| compound | symmetry | functional | vibrational contribution to the free energy at 50 K [meV per atom] | vibrational contribution to the free energy at 100 K [meV per atom] | vibrational contribution to the free energy at 200 K [meV per atom] | vibrational contribution to the free energy at 298 K [meV per atom] | vibrational contribution to the free energy at 600 K [meV per atom] | vibrational contribution to the free energy at 1000 K [meV per atom] |
|---|---|---|---|---|---|---|---|---|
| strontium iridium germanide SrIrGe₃ | I4mm | r2SCAN meta-GGA | 25 | 21 | -1 | -35 | -181 | -435 |
| silver manganese tin sulfide Ag₂MnSnS₄ | I4̄2m | r2SCAN meta-GGA | 31 | 25 | 2 | -32 | -177 | -429 |
| C₈H₁₈ClLiN₂O₄ | Fdd2 | r2SCAN+rVV10 | 225 | 224 | 218 | 208 | 161 | 64 |
| copper iridium fluoride CuIrF₆ | P1̄ | r2SCAN meta-GGA | 55 | 52 | 40 | 20 | -81 | -272 |
| ferric arsenate (FeAsO₄) | Imma | r2SCAN+U | 75 | 74 | 66 | 51 | -29 | -189 |
| sodium strontium niobium oxide NaSr₃NbO₆ | R3̄c | r2SCAN meta-GGA | 53 | 51 | 39 | 19 | -82 | -272 |
| tin(IV) iodate (Sn(IO₃)₄) | P1̄ | r2SCAN+rVV10 | 64 | 62 | 49 | 29 | -70 | -256 |
| NiIr7 | Fm-3m | r2SCAN meta-GGA | 27 | 23 | 4 | -27 | -166 | -409 |